Calculated properties

crystal	space group	theory	remark	result
Rb3KThSe4	P1	SevenNet-0 (machine-learned potential)	-	unit cell volume (Z = 2) 725.6 Å³
Mg3Sc3Cu2	P-62m	PET-OMat-S (machine-learned potential)	-	cell volume V 161.8 Å³; number of atoms in the cell 8
rhombohedral WMn3O6	R-3	r2SCAN+rVV10	-	unit cell volume (hexagonal axes, Z = 6) 694.2 Å³
hexagonal Sn2Al6Mn	P-62m	LDA	-	unit cell volume (Z = 1) 158.0 Å³; volume per atom 17.56 Å³
monoclinic SnCd2Cu2Ag2GeSe8	C2	MACE-MPA-0 (machine-learned potential)	-	cell volume 844.0 Å³; number of atoms in the cell 32
rhombohedral Al4Ta2C5	R-3m	r2SCAN+rVV10	-	unit-cell volume (hexagonal axes, Z = 3) 367.9 Å³
tetragonal Co5Sc3B2	P4/mbm	GGA-PBE	-	unit cell volume (20 atoms) 240.4 Å³; volume per atom 12.02 Å³
orthorhombic MoTiS5	Pmn2_1	PET-MAD-S 1.6 (machine-learned potential)	doubtful: it relaxed to a cell whose proportions differ from the given one's by over 8%	unit cell volume (14 atoms) 361.1 Å³; volume per atom 25.79 Å³
Hf6W3PdAu2	Cmmm	r²SCAN	-	cell volume V (24 atoms) 446.3 Å³
monoclinic PtIrGe2Si2	C2/m	GGA-PBEsol	-	unit cell volume 198.6 Å³; number of formula units Z 2
orthorhombic AuAgLa4Mg6	Fmm2	r²SCAN	-	cell volume V (48 atoms) 1293 Å³
trigonal PbAg2Te3	P-3m1	r2SCAN+rVV10	-	volume of the conventional unit cell 162.5 Å³; number of atoms in the cell 6
RbMgPuCl6	P-31c	r2SCAN+U	-	conventional cell volume (18 atoms) 585.9 Å³
monoclinic C3H6CrN2O6	P2_1/m	rVV10	-	unit cell volume 366.9 Å³; number of atoms in the cell 36
trigonal Sn8Pt7Ni	P-3m1	PET-OMat-S (machine-learned potential)	-	unit cell volume 326.7 Å³; number of formula units Z 1
rhombohedral YbCaPBr	R3m	r2SCAN+rVV10	-	cell volume V (hexagonal axes, Z = 3) 307.2 Å³
MoPtMn2	F-43m	MACE-MPA-0 (machine-learned potential)	-	volume of the unit cell (Z = 4) 236.3 Å³
Mg31Ru32AsP32	Cm	r²SCAN	-	volume of the conventional unit cell (192 atoms) 2803 Å³
monoclinic SrN6	P2_1/m	r²SCAN	-	unit cell volume 199.9 Å³; number of formula units Z 2
trigonal ZnCu5	P-3m1	MACE-MPA-0 (machine-learned potential)	-	volume of the conventional unit cell 74.37 Å³; number of atoms in the cell 6
rhombohedral ZnMgSeTe	R3m	r²SCAN	-	unit cell volume (hexagonal axes) 332.6 Å³; number of formula units Z 3
monoclinic Al2Sc2GeO8	C2/m	rigid-ion Morse (force field)	-	cell volume V 274.4 Å³; number of formula units Z 2
orthorhombic ZrHf2N4	Cmcm	r²SCAN	-	cell volume (28 atoms) 335.4 Å³; volume per atom 11.98 Å³
hexagonal GaAuSSe	P-6m2	PBE+D3(BJ)	doubtful	conventional cell volume 194.0 Å³; number of atoms in the cell 8; volume per atom 24.25 Å³
HfMoS2Te2	P3m1	optB88-vdW	-	unit cell volume 146.2 Å³; number of atoms in the cell 6
cubic BiLiCs2Cl6	Fm-3m	vdW-DF-cx	-	unit cell volume 1179 Å³; number of formula units Z 4
tetragonal ordered In0.4Al0.6P	I-4m2	r²SCAN	-	unit-cell volume 450.0 Å³; number of atoms in the cell 20
rhombohedral ZrLaAs2	R-3m	GGA-PBEsol	-	unit cell volume (hexagonal axes, Z = 3) 281.9 Å³; volume per atom 23.49 Å³
orthorhombic GaInAsSb	I2_12_12_1	PET-OMAD-S (machine-learned potential)	-	conventional cell volume 452.7 Å³; number of atoms in the cell 16
Zr4In2N	I41/amd	GGA-PBEsol	-	volume of the conventional unit cell 531.1 Å³; number of formula units Z 4
cubic ScLa3P4	Pm-3m	PET-OMAD-S (machine-learned potential)	-	unit cell volume (8 atoms) 201.1 Å³
orthorhombic Al6NiRh3Ir2	Pmmm	r²SCAN	-	unit cell volume 156.9 Å³; number of atoms in the cell 12